Simulation summary

VCo [Pm-3m] was studied in DFT (r2SCAN), where its min(E_non-FM) − EFM equals 78 meV per magnetic atom.